r2SCAN predicts that triclinic Ca3Al3N5 (P-1) has a gap slope with pressure of 47.4 meV/GPa, a calculated gap slope with log volume of -5.69 eV, a calculated least direct gap slope with log volume of -5.95 eV and a hydrostatic bulk modulus of 120 GPa.